ZrSnSe4 (space group C2/m) / PBE+D3(BJ) / volume of the unit cell: 302.5 Å³ / number of formula units Z: 2 / volume per atom: 25.21 Å³
Cs4BiTaCl12 (space group P-3m1) / PBEsol / unit cell volume (Z = 1): 588.7 Å³
GeSiO4 (space group P63mc) / rigid-ion Morse (force field) / cell volume V: 226.3 Å³ / number of formula units Z: 2
C5H10N2S2 (space group C2/c) / rVV10 / unit cell volume (76 atoms): 677.5 Å³
AgGaSe2O8 (space group C2/m) / GAM / conventional cell volume: 348.7 Å³ / number of atoms in the cell: 24
ThZn4C4 (space group I4/m) / PBEsol / cell volume (18 atoms): 227.0 Å³ / volume per atom: 12.61 Å³
L12 HfPt3 (space group Pm-3m) / r2SCAN / volume of the conventional unit cell (4 atoms): 64.32 Å³ / volume per atom: 16.08 Å³
VRu2Zn (space group P4/mmm) / PET-OMAD-S (machine-learned potential) / volume of the unit cell (4 atoms): 52.21 Å³
Cd3PbSe4 (space group R3m) / mBEEF / unit cell volume (hexagonal axes, Z = 3): 760.5 Å³ / volume per atom: 31.69 Å³
LaMnRhO4 (space group P-1) / r2SCAN+U / cell volume: 842.1 Å³ / number of formula units Z: 10
lanthanum scandate (space group R-3) / PBEsol / cell volume (hexagonal axes): 421.7 Å³ / number of formula units Z: 6
YNiRh (space group P-6m2) / LDA / cell volume V: 51.67 Å³ / number of formula units Z: 1